Formula  Method  Remark  Static dielectric constant ε0
melt-quenched amorphous ZnO–GeO2–WO3–HfO2 (50 mol% ZnO, 29 mol% GeO2, 16 mol% WO3, 5 mol% HfO2)  DFT-r2SCAN  a learned potential made the glass  12.2
amorphous Ta84W16 oxide  DFT-r2SCAN  a learned potential made the glass  18.370
melt-quenched amorphous Si0.36Mg0.25La0.24Al0.15O1.38N0.12  DFT-r2SCAN  a learned potential made the glass  12.046
melt-quenched amorphous HfO2-doped ZrO2 (13 mol% HfO2)  DFT-r2SCAN  a learned potential made the glass  26.219